DFT results

DFT (r2SCAN) predicts that BiCo2F9 (P321) (remark: another spin order may be lower) has a magnetic moment of 8.00 μB per formula unit. DFT (r2SCAN) predicts that rhombohedral Ag4Cu3 (R-3m, rhombohedral) has a total spin moment of 0.00 μB per formula unit. DFT (r2SCAN) gives orthorhombic HfRhAg3O5 (Cmcm, orthorhombic) (remark: the magnetic order is undecided) a magnetic moment of 0.00 μB per formula unit. DFT (r2SCAN) predicts that cubic PdLa (Fm-3m, cubic) has a total spin moment per formula unit of 0.00 μB. DFT (r2SCAN) gives K4CaF6 (R-3c) a magnetic moment per formula unit of 0.00 μB. DFT (r2SCAN) gives orthorhombic TaAuO2F2 (Cmmm, orthorhombic) a magnetic moment of 0.00 μB/formula unit. DFT (r2SCAN) predicts that rhombohedral Ni3Yb (R-3m, rhombohedral) has a magnetic moment of 1.34 μB/formula unit. MN12-SX predicts that trigonal PbFe2Ba3O9 (P-3m1, trigonal) (remark: not the ground state) has a magnetic moment per formula unit of 8.00 μB. DFT (r2SCAN) gives cubic Bi2Ca3Si3O12 (Ia-3d, cubic) a net magnetic moment of 0.00 μB per formula unit. DFT (r2SCAN) predicts that hexagonal Ag4RbAs2 (P63/mmc, hexagonal) has a total magnetic moment per formula unit of 0.00 μB. MS1 predicts that tetragonal CoCeSb2 (P4/nmm, tetragonal) has a net magnetic moment of 1.49 μB/formula unit. DFT (r2SCAN) predicts that orthorhombic TcMoAs (Pnma, orthorhombic) has a total spin moment of 0.00 μB per formula unit.